First-principles data

r2SCAN run on CeHf7O16 (space group P-1) finished: depth of the self-trapped electron's level = 1.30 eV, electron self-trapping energy = 0.68 eV, self-trapping energy of an electron on a metal or metalloid = 0.68 eV
r2SCAN run on Na2GeTeO6 (space group P-31c) finished: depth of the self-trapped electron's level = 1.83 eV, electron self-trapping energy = 0.39 eV
r2SCAN run on Na2SO3 (space group P-3) finished: depth of the self-trapped electron's level = 4.16 eV, electron self-trapping energy = 1.50 eV, self-trapping energy of an electron on a metal or metalloid = 0.00 eV